compound; space group; case; theory; remark; result
rhombohedral CaPtF₆ (112̄0)/cubic CsF (100) stack; -; -; r²SCAN+rVV10; -; "work of separation 0.426 J/m²; shortest distance across 2.09 Å; interface dipole 1.19 eV"
ZnCs₂PH; P2₁/m, no. 11; -; r²SCAN+rVV10; -; "electrons per atom (filled shells, H 1s) 1.6; band centre from the valence band top (filled shells, H 1s) -3.25 eV"
Pt₂Ni; Cmcm, no. 63; -; r²SCAN; -; "states at Fermi level with spin-orbit coupling 1.03 per eV per atom; cohesive energy with spin-orbit coupling 5.04 eV/atom"
Al₂MgSiO₆; R3̄, no. 148; -; PBEsol; -; "lowest optical phonon at the zone centre (negative if imaginary) 240.8 cm⁻¹; mean electronic relative permittivity 3.215; long-wavelength refractive index (mean over directions) 1.793; birefringence (extraordinary less ordinary index) 0.000"
AgPt; P4/nmm; 4 + 4 superlattice; r²SCAN; -; phonon-limited resistivity at 300 K 12.0 μΩ cm
Li₃BS₃ (lithium orthothioborate); Pnma, no. 62; Cl at the S position, 8d site (0.08, 0.59, 0.24); r²SCAN with HSE06 band edges; -; "unpaired electrons (charge +1) 0.00; unpaired electrons (charge 0) 1; unpaired electrons (charge -1) 0.00"
FeCa₂AsO₆; P4mm, no. 99; -; r²SCAN+U; -; volume 12.0 Å³/atom
CdHgTeSe; R3m, no. 160; F at the Te position; r²SCAN+rVV10 with HSE06 band edges; further charges may be stable; "transition level above valence band (+1/-1) 0.36 eV; transition level below conduction band (+1/-1) 0.05 eV"
CrK₄O₅; I4, no. 79; -; r²SCAN shifted to the HSE06 gap; -; "refractive index at long wavelengths 1.93; electronic permittivity 3.71; refractive index at 589 nm 2.05; birefringence at long wavelengths 0.227; birefringence at 589 nm 0.317; onset of direct absorption at 1 per μm 3.09 eV"
B₁₃C₂; R3̄m, no. 166; -; r²SCAN; -; "resistivity rise at 300 K 0.68 % per K; resistivity at 77 K 0.93 μΩ cm; resistivity of 8nm wire along best of three axes at 300 K 42 μΩ cm; current weighted mean free path at 300 K 4.4 nm; Drude lifetime at 300 K 10 fs; electronic thermal conductivity by Wiedemann Franz at 300 K 16 W/(m K)"
K2NaPuBr6; P21/c; -; r²SCAN+rVV10; -; "electron density of states mass 16 m_e; effective density of conduction states at 300 K 1.7e+21 per cm³; distance to the next conduction band of its spin 0.00 eV; distance to the conduction bottom of the other spin 1.66 eV; hole density of states mass 23 m_e; effective density of valence states at 300 K 2.7e+21 per cm³"
AgPtLa₂; P4/mmm, no. 123; -; r²SCAN; -; "nearest neighbours (La–Pt) 3.15 Å; nearest neighbours (La–Ag) 3.32 Å"
C₁₄H₁₈Ag₂Cl₄N₂; C2/m, no. 12; (001) in-plane biaxial strain of -1.5%; HISS; -; theoretical band gap 1.63 eV
C₁₈H₃₀N₄O₈S₂; P1̄, no. 2; -; r²SCAN+rVV10 shifted to the HSE06 gap; -; "refractive index at long wavelengths 1.68; electronic permittivity 2.83; refractive index at 589 nm 1.71; birefringence at long wavelengths 0.243; birefringence at 589 nm 0.280; Abbe number 29"
amorphous (ZrO₂)₀.₆₄₂(SiO₂)₀.₃₀₅(Y₂O₃)₀.₀₅₃; -; -; r²SCAN+rVV10; a learned potential made the glass; density 4.50 g/cm³
Ca₂PO₃N; Pnma, no. 62; Ca 2p3/2; HSE06; -; binding energy from the valence band top 344.15 eV
Mn2Pd2PtCu2; C2/m; -; r²SCAN; -; "mean Bader charge (Mn) 0.91 e; mean Bader charge (Pd) -0.49 e; mean Bader charge (Pt) -0.96 e; mean Bader charge (Cu) 0.06 e"
Mn₂GeC; P6₃/mmc, no. 194; -; PBEsol; -; volume 10.7 Å³/atom
CdZnSr₂C₄N₈; Amm2, no. 38; -; r²SCAN; -; "hole mass (harmonic mean over directions) 1.629 m_e; highest zone-centre vibration of the computed cell 2238 cm⁻¹"
InCu₂BSe₄; I4̄, no. 82; hole-type charge carriers; r²SCAN+SOC; The undoped crystal's own electrons and holes change the coefficient by 10 μV/K or more up to 10¹⁸ per cm³ at 900 K, and the second set's often at heavier doping and lower temperature too. Those values hang on the gap, and on giving electrons and holes the same relaxation time. r2SCAN usually makes a gap too narrow. HSE06 gives these bands a gap of 1.63 eV; "highest power factor over relaxation time (300 K) 23 ×10¹⁰ W/(m K² s); highest power factor over relaxation time (600 K) 52 ×10¹⁰ W/(m K² s); highest power factor over relaxation time (900 K) 65 ×10¹⁰ W/(m K² s)"
epsilon-tricobalt nitride; -; -; r²SCAN+SOC; -; "orbital moments (spins along c, Co) 0.040 μB; orbital moments (spins along c, N) 0.003 μB; orbital moments (spins along [1 −1 0], Co) 0.047 μB; orbital moments (spins along [1 −1 0], N) 0.003 μB"
NbTiGe(100) surface; P4/nmm, no. 129; film 10.8 angstroms in thickness; vdW-DF3-opt2; -; work function 4.18 eV
RaSiO₃; P2₁2₁2₁, no. 19; -; HSE06; -; theoretical band gap 5.76 eV
Al₉Pd₄Y₁₁; Cmmm, no. 65; -; r²SCAN; -; "field gradient Vzz (Pd) 15.3 ×10²¹ V/m²; field gradient's asymmetry (Pd) 0.56; quadrupole coupling size (Pd) 244 MHz; highest NQR line (Pd) 69.5 MHz"
ThSe (thorium monoselenide); Pm3̄m, no. 221; -; r²SCAN; -; "unscreened plasma energy of free electrons 4.89 eV; lowest plasmon 10.96 eV; plasmonic quality −ε1/ε2 at 633 nm 0.42; sunlight absorbed by an opaque piece 46 %; daylight through a 10 nm film 48 %; mean interband ε2 from 800 to 2500 nm 23"
ordered Hf₀.₇₅Ti₀.₂₅S₂; R3̄m, no. 166; -; r²SCAN+SOC; -; r2SCAN gap with the coupling 0.80 eV
MoMgSr₂N₄; Pmmn, no. 59; -; r²SCAN; -; "nearest neighbours (Mo–N) 1.85 Å; nearest neighbours (Mg–N) 2.06 Å; nearest neighbours (Sr–N) 2.51 Å"
Cs2NbF7; C2/c; -; r²SCAN; -; "electron mass (at 2° from c) 11 m_e; electron mass (along b) 48 m_e"
hexagonal gadolinium oxysulphide; -; at T = 300 K; r²SCAN; -; "frequency below which heat is carried in 100 nm grains (50%) 88 cm-1; frequency below which heat is carried in 100 nm grains (90%) 177 cm-1"
La2CoIn; P4/mmm; -; r²SCAN; -; "nearest neighbours (La–Co) 3.13 Å; nearest neighbours (La–In) 3.44 Å"
cubic double perovskite MnSr₂TeO₆; -; -; PET-OMat-S (machine-learned potential); not the ground state; "shear modulus (Hill average) 63.06 GPa; Young's modulus (Hill average) 159.8 GPa; elastic constant C11 196.5 GPa; elastic constant C12 73.32 GPa; elastic constant C44 64.04 GPa; Poisson's ratio (Hill average) 0.267"
AgTeSeBr; P2₁/c, no. 14; -; r²SCAN+rVV10; -; "electrons per atom (filled shells, Ag 4d) 9.9; band centre from the valence band top (filled shells, Ag 4d) -3.10 eV; electrons per atom (filled shells, Te 5s) 1.9; band centre from the valence band top (filled shells, Te 5s) -10.92 eV; electrons per atom (filled shells, Te 5p) 3.8; band centre from the valence band top (filled shells, Te 5p) -2.99 eV"